According to r²SCAN, a (001)-oriented tetragonal MnFe2Al2 surface (I4mm) has an E_surf of 1.76 J m⁻².
According to PBEsol, a (10-10)-oriented trigonal Ca2Au6Sb surface (P-3m1) (11.0 Å film) has an E_surf of 0.92 J m⁻².
According to r2SCAN+U, a (101)-oriented triclinic NiGeO2 surface (P1) has an E_surf of 0.48 J m⁻².
At the PBEsol level, a (10-11)-oriented hexagonal Hf2ZnN surface (P63/mmc) shows an E_surf of 1.85 J m⁻².
According to r2SCAN+U, a (0001)-oriented rhombohedral MnHfO3 surface (R-3) has an E_surf of 0.78 J m⁻².
At the PET-OMAD-S (machine-learned potential) level, a (10-10)-oriented hexagonal HfCuZn surface (P-62m) (11.7 Å film) shows an E_surf of 2.19 J m⁻².
At the r²SCAN level, a (010)-oriented orthorhombic InV2O5 surface (Cmcm) shows an E_surf of 1.13 J m⁻².
According to r2SCAN+rVV10, a (0001)-oriented trigonal Ta2NiSe6 surface (P-3m1) has an E_surf of 0.19 J m⁻².
According to r²SCAN, the (101) surface of MnS2 (Pnnm) (ending in S over Mn) has an E_surf of 0.60 J m⁻².
According to r²SCAN, a (110)-oriented orthorhombic TiTa2N5 surface (Cmcm) has an E_surf of 0.16 J m⁻².
At the r²SCAN level, the (10-1) surface of Mg6Se5S (C2/m) (ending in Mg6Se5S over Mg6Se5S) shows an E_surf of 0.41 J m⁻².
At the r2SCAN+rVV10 level, the (100) surface of K2MgSnTe4 (I-42m) shows an E_surf of 0.30 J m⁻².